| compound | symmetry | theory | remark | result |
|---|---|---|---|---|
| melt-quenched amorphous Al₀.₅₄Ba₀.₂₅Si₀.₁₆B₀.₀₅O₁.₄₆ | - | r2SCAN+rVV10 | a learned potential made the glass | vibrational entropy at 300 K 2.15 k_B per atom; zero-point vibrational energy (ZPVE) 85.3 meV/atom |
| Y₃AsSe₂ | #164 | r²SCAN | - | energy above the ground-state hull 14 meV/atom; E_coh 5.37 eV atom⁻¹; electronic DOS g(EF) 0.40 per eV per atom; bare linear specific-heat coefficient γb 5.70 mJ/(mol K²); density 5.71 g/cm3 |
| Ti₅Nb | #65 | r²SCAN | - | energy above the ground-state hull 70 meV/atom; E_coh 4.91 eV atom⁻¹; electronic DOS g(EF) 1.25 per eV per atom; bare linear specific-heat coefficient γb 17.70 mJ/(mol K²); density 5.19 g/cm3 |
| La₂TiRh₄Sb₃ | #115 | r²SCAN | - | energy above the ground-state hull 67 meV/atom; E_coh 5.15 eV atom⁻¹; electronic DOS g(EF) 0.64 per eV per atom; bare linear specific-heat coefficient γb 15.2 mJ/(mol K²); density 8.67 g/cm3; formation enthalpy with spin-orbit coupling -0.954 eV atom⁻¹ |